We ran HSE06 + spin-orbit coupling on holes in strontium nitride fluoride (Sr2NF) (Fd-3m, #227) (remark: The holes are so heavy that they may hop rather than move in bands, which the calculation assumes) and found that its S at carrier concentration 1e+18 cm⁻³ and T = 600 K is 878 uV/K, its S at carrier concentration 1e+19 cm⁻³ and T = 600 K is 680 uV/K, its S at carrier concentration 1e+20 cm⁻³ and T = 600 K is 482 uV/K and its S at carrier concentration 1e+21 cm⁻³ and T = 600 K is 287 uV/K. We ran r²SCAN+rVV10 on TlAs4O6Br (P6/mmm, #191) and found that its magnitude of the Br quadrupole coupling constant is 8.00 MHz and its Br NQR frequency ν_NQR (highest line) is 4.00 MHz. We ran r²SCAN+rVV10 on a film of SiS2 (100) on ZnSnF6 (01-12) and found that its interface separation energy is 0.15 J m-2, its minimum interfacial distance is 2.86 Å and its potential step due to the interface dipole is -0.59 eV. When Y6In2Ga (P-62m, #189) is calculated with r2SCAN, the magnitude of the Ga quadrupole coupling constant is 23.3 MHz and the Ga NQR frequency ν_NQR (highest line) is 11.6 MHz.